First-principles data

Formula; Symmetry; System; Theory; Seebeck coefficient (1e+18 cm⁻³ doping, 900 K) [μV K⁻¹]; Seebeck coefficient (1e+19 cm⁻³ doping, 900 K) [μV K⁻¹]; Seebeck coefficient (1e+20 cm⁻³ doping, 900 K) [μV K⁻¹]; Seebeck coefficient (1e+21 cm⁻³ doping, 900 K) [μV K⁻¹]
monoclinic PtS4Sn; P2/m, #10; CB electrons; HSE06 + SOC; -745; -547; -351; -169